cubic Ta(110) grown on trigonal CaMg2As2(0001), lattice match 3 by r2SCAN+rVV10 -> shortest distance across the interface 2.74 Å, interface dipole potential step ΔV 2.43 eV
tetragonal NbP(001) grown on cubic NdS(100) by r2SCAN+rVV10 -> shortest distance across the interface 2.49 Å, ΔΦ (NbP relative to NdS) 2.23 eV
I4/mmm TiGa3(101) on I4/mmm Sr4P2O(001) by r2SCAN+rVV10 -> shortest distance across the interface 2.31 Å, interface dipole potential step ΔV 2.17 eV
orthorhombic PtSi(100) grown on tetragonal TlInTe2(110) by r2SCAN+rVV10 -> shortest distance across the interface 2.59 Å, interface dipole potential step ΔV 1.02 eV
P63/mcm Zr5Ge3(10-10) on Pnma Sb2Se3(100) by r2SCAN+rVV10 -> shortest distance across the interface 2.61 Å, interface dipole potential step ΔV -1.16 eV
cubic ScAs(100) grown on tetragonal TaP(001) by r2SCAN+rVV10 -> shortest distance across the interface 2.55 Å, ΔΦ (ScAs relative to TaP) -0.205 eV
orthorhombic SrHfO3(010) grown on tetragonal AgLaOS(001) by r2SCAN+rVV10 -> shortest distance across the interface 2.31 Å
hexagonal Ti3Al(0001) grown on cubic Mg3NF3(100) by r2SCAN+rVV10 -> shortest distance across the interface 2.02 Å, interface dipole potential step ΔV 1.93 eV
trigonal Ta2N(11-2-1) grown on tetragonal MnO2(100) by r2SCAN+rVV10 -> shortest distance across the interface 2.01 Å, interface dipole potential step ΔV -2.70 eV
trigonal SiO2(01-11) grown on TiO2(100) (P4_2/mnm) by r2SCAN+rVV10 -> shortest distance across the interface 1.65 Å
Pm-3m Ti3AlN(100) on Fm-3m Li2Te(111), fit 2 by r2SCAN+rVV10 -> shortest distance across the interface 2.64 Å, interface dipole potential step ΔV 1.93 eV
Fm-3m LaMg3(111) on P-3m1 La2O2Se(0001) by r2SCAN+rVV10 -> shortest distance across the interface 2.03 Å, interface dipole potential step ΔV 1.50 eV
cubic Au(110) grown on cubic ZnGa2O4(110), lattice match 3 by r2SCAN+rVV10 -> shortest distance across the interface 2.13 Å, interface dipole potential step ΔV -0.570 eV
cubic LiBr(100) grown on orthorhombic SrBi2Ta2O9(100) by r2SCAN+rVV10 -> shortest distance across the interface 1.93 Å
cubic YRh2(100) grown on orthorhombic ZrO2(100) by r2SCAN+rVV10 -> shortest distance across the interface 2.21 Å, interface dipole potential step ΔV -0.01 eV
trigonal GeO2(10-10) grown on hexagonal InGaO3(0001) by r2SCAN+rVV10 -> shortest distance across the interface 1.73 Å, interface dipole potential step ΔV 1.89 eV